Simulation summary

With r2SCAN+U, we obtain for Mo3NaKO10 (Pnma) a total spin moment per formula unit of 0.00 μB.

Calculations on MgB4 (Pnma) with r²SCAN yield a magnetic moment per formula unit of 0.00 μB.

Calculations on CeKPo2 (R-3m) with r2SCAN+rVV10 yield a magnetic moment of 0.00 μB per formula unit.

With r²SCAN, we obtain for Ag3Au2Ni4 (C2/m) (remark: another spin order may be lower) a net moment of 2.11 μB/formula unit.

With HSE12s, we obtain for CaCrF6 (R-3) (remark: doubtful: it relaxed to a cell whose proportions differ from the given one's by over 8%) a magnetic moment per formula unit of 2.0 μB.

Calculations on GdLiO2 (Pnma) with PBE yield a total spin moment of 0.00 μB per formula unit.

Calculations on TaCrO4 (I4_1md) with PBE+U (remark: other calculations of this phase find no net moment) yield a magnetic moment of 3.0 μB/formula unit.

Calculations on Cr2LaBO6 (R32) with LDA yield a total magnetization of 0.00 μB per formula unit.

With r2SCAN+U, we obtain for WCu3O6 (R-3) a magnetic moment of 0.00 μB/formula unit.

With PBE, we obtain for PdPtFeMn (Pmmm) (remark: not the ground state) a net moment of 7.54 μB/formula unit.

With r²SCAN, we obtain for Ga3CuO6 (Pc) a magnetic moment per formula unit of 0.00 μB.

Calculations on VPSe (Immm) with r²SCAN (remark: another spin order may be lower) yield a total magnetic moment of 0.78 μB per formula unit.

With r²SCAN, we obtain for In2Pt2Ni4N (P4/mmm) a net magnetic moment of 0.00 μB per formula unit.

Calculations on NbNiPt14 (P4/mmm) with r²SCAN yield a total spin moment of 0.00 μB per formula unit.

Calculations on Cu3NdS3 (P-31m) with HSE06 (remark: 4f moments left out) yield a magnetic moment per formula unit of 0.00 μB.

With r²SCAN, we obtain for CdCu2GeTe2Se2 (C2) a magnetic moment per formula unit of 0.00 μB.

Calculations on Zn4TiZr (F-43m) with WC yield a net moment of 2.00 μB/formula unit.

Calculations on Al4Ru3Fe (P4/mmm) with r²SCAN (remark: another spin order may be lower) yield a total spin moment per formula unit of 2.47 μB.

Calculations on CoNb15B16 (Cmm2) with r²SCAN yield a net moment of 0.00 μB/formula unit.

Calculations on InCu2BS4 (I-42m) with r²SCAN yield a total magnetic moment per formula unit of 0.00 μB.

Calculations on CoYLa (P2_1/m) with r²SCAN yield a magnetic moment of 0.00 μB/formula unit.

With r²SCAN, we obtain for Ba3GeSi2O9 (P1) a net magnetic moment of 0.00 μB per formula unit.

With r²SCAN, we obtain for CaSn4 (P-3m1) a total magnetic moment per formula unit of 0.00 μB.

With r²SCAN, we obtain for NbTi2ScB4 (Pmm2) (remark: the magnetic order is undecided) a magnetic moment of 1.29 μB per formula unit.

With r²SCAN, we obtain for Re4V3B3 (P6_3mc) a magnetic moment of 0.00 μB/formula unit.

Calculations on MnBaF4 (Cmc2_1) with MS2 (remark: in its own antiferromagnetic order) yield a total spin moment per formula unit of 0.00 μB.

With r²SCAN, we obtain for Co3Mo4 (P6/mmm) a magnetic moment of 4.82 μB per formula unit.

With r²SCAN, we obtain for TaBeBO5 (P2_1/c) a magnetic moment of 0.00 μB per formula unit.

Calculations on V6C2N (P-31m) with r²SCAN yield a total magnetization of 0.00 μB per formula unit.

With r²SCAN, we obtain for ScGe (Pnma) a total spin moment of 0.00 μB per formula unit.

Calculations on FeP4O12 (C2/c) with r2SCAN+U yield a magnetic moment per formula unit of 0.00 μB.

Calculations on LiScSn2 (P4/mmm) with r²SCAN yield a magnetic moment of 0.00 μB/formula unit.